Simulation summary

formula	space group	theory	result
H₂Li₂Pd	No. 139	r2SCAN	G 33 GPa; Young's modulus of elasticity 80 GPa
Ca2Mg	I4/mmm	r2SCAN	G 13.5 GPa; Young's modulus of elasticity 33.8 GPa; Poisson's ratio 0.25; D_calc 1.63 g/cm3; hydrostatic bulk modulus 22.9 GPa; universal anisotropy index A^U 2.5
elpasolite CeCs₂F₆K	-	r²SCAN+U	G 14.6 GPa; Young's modulus of elasticity 37.8 GPa; Poisson's ratio 0.30; D_calc 4.12 g/cm3; hydrostatic bulk modulus 31.5 GPa; universal anisotropy index A^U 1.6
Na3BiO(OH)4·2H2O	P-1	r²SCAN+rVV10	G 15.7 GPa; Young's modulus of elasticity 41.0 GPa; Poisson's ratio 0.30; D_calc 3.66 g/cm3; hydrostatic bulk modulus 32.6 GPa; universal anisotropy index A^U 4.0
Sc3BO6	Cmc21	r2SCAN	G 85.0 GPa; Young's modulus of elasticity 220 GPa; Poisson's ratio 0.29; D_calc 3.98 g/cm3; hydrostatic bulk modulus 172 GPa; universal anisotropy index A^U 0.70
Mn₂Na₄O₅	No. 70	r²SCAN+U	G 57.4 GPa; Young's modulus of elasticity 141 GPa; Poisson's ratio 0.23; D_calc 3.56 g/cm3; hydrostatic bulk modulus 85.2 GPa; universal anisotropy index A^U 0.51
D022 VPt3	I4/mmm	r2SCAN	G 118 GPa; Young's modulus of elasticity 308 GPa; Poisson's ratio 0.30; D_calc 17.9 g/cm3; hydrostatic bulk modulus 257 GPa; universal anisotropy index A^U 0.53
AlCScTi₂	No. 123	r2SCAN	G 108 GPa; Young's modulus of elasticity 258 GPa; Poisson's ratio 0.19; D_calc 3.82 g/cm3; hydrostatic bulk modulus 140 GPa; universal anisotropy index A^U 0.13
Ba₃Ge₄P₆	No. 11	r²SCAN+rVV10	G 31.0 GPa; Young's modulus of elasticity 77.7 GPa; Poisson's ratio 0.25; D_calc 4.51 g/cm3; hydrostatic bulk modulus 50.8 GPa; universal anisotropy index A^U 0.62
AgF₆NiY	No. 163	r²SCAN+U	G 14.1 GPa; Young's modulus of elasticity 38.5 GPa; Poisson's ratio 0.37; D_calc 4.58 g/cm3; hydrostatic bulk modulus 37.7 GPa; universal anisotropy index A^U 1.6
Mn2Ge	P-62m	r2SCAN	G 63.3 GPa; Young's modulus of elasticity 162 GPa; Poisson's ratio 0.28; D_calc 7.16 g/cm3; hydrostatic bulk modulus 122 GPa; universal anisotropy index A^U 1.4
high-barium disilicate	-	r2SCAN	G 35 GPa; Young's modulus of elasticity 86 GPa
vanadium monosulfide (VS)	No. 194	r2SCAN	G 66 GPa; Young's modulus of elasticity 162 GPa
AgO₁₁P₃V₂	No. 15	r²SCAN+U	G 50.3 GPa; Young's modulus of elasticity 130 GPa; Poisson's ratio 0.30; D_calc 4.01 g/cm3; hydrostatic bulk modulus 105 GPa; universal anisotropy index A^U 0.72
CaCoHSi	No. 129	r2SCAN	G 53 GPa; Young's modulus of elasticity 127 GPa
AsDySe	No. 62	r2SCAN	G 54.3 GPa; Young's modulus of elasticity 133 GPa; Poisson's ratio 0.23; D_calc 7.88 g/cm3; hydrostatic bulk modulus 81.3 GPa; universal anisotropy index A^U 0.38